Computed values

With r2SCAN, we obtain for Ti20Al3Si9 (Pm) a net magnetization of 0.0 Bohr magnetons per atom.

In the lab, CdS (F-43m) shows an electronic permittivity of 5.27 (zincblende) and a refractive index of 2.5 (hawleyite, at 589 nm). Calculations on zinc-blende CdS (F-43m) with PBEsol+D3(BJ) (remark: doubtful) yield a mean electronic dielectric constant ε∞ of 6.390 and a direction-averaged n(0) of 2.528.

With r²SCAN+rVV10, we obtain for C10H6N2O2 (P-1, #2) a band-gap shift per unit pressure of -104 meV/GPa, a calculated dE_g/d ln V of 1.28 eV, a calculated change in the smallest direct energy gap per unit volumetric strain of 0.83 eV and a bulk modulus B of 12.4 GPa.

Calculations on Sc2Co5ZnB2 (P4/mbm, #127) with r2SCAN yield a Sc 3d partial density of states at the Fermi level per eV per Sc atom of 0.29, a Co 3d partial density of states at the Fermi level per eV per Co atom of 0.36, a Zn 3d partial density of states at the Fermi level per eV per Zn atom of 0.018 and a B 2p partial density of states at the Fermi level per eV per B atom of 0.087.